Simulation summary

| formula | space group | system | theory | work function [eV] |
|---|---|---|---|---|
| CaNi2In2 | C2/m | (110) face, d_slab = 11.1 Å | r²SCAN+rVV10 | 4.21 |
| NiAs-type ScTe | - | (10-10) face | DFT-PBEsol | 3.75 |
| LaIrSi | P2_13 | (110) face, top layer La, then LaIrSi | DFT-r2SCAN | 2.67 |
| double perovskite Ba2YBiO6 | Fm-3m | (111) surface, ending in half a plane of Bi over BaO3 | DFT-r2SCAN | 4.67 |
| NbMo3 | Fm-3m | (110) surface, 8.9 Å film | r²SCAN+D3(BJ)-ATM | 4.53 |
| Pd3Bi2S2 | I213 | (110) surface, ending in S over Pd | DFT-r2SCAN | 4.54 |
| FeCoSn4 | I422 | (110) surface, ending in half a plane of Sn over Sn and FeCo | DFT-r2SCAN | 4.47 |
| LaCu13 | Fm-3c | (100) surface, ending in La over 2 Cu | DFT-r2SCAN | 2.71 |
| Nb3Cr | Fm-3m | (110) surface, 9.0 Å film | DFT (LDA) | 4.67 |
| Y3MgZn4 | R-3m | (10-11) face, top layer Y, then Zn, Y, Zn and Y | DFT-r2SCAN | 3.08 |
| CaLa2Sb2 | P4/mbm | (201) face | r²SCAN+rVV10 | 3.17 |
| Y3Sc3NiTe2 | P-62m | (11-20) surface, ending in Sc over 2 Y | DFT-r2SCAN | 3.43 |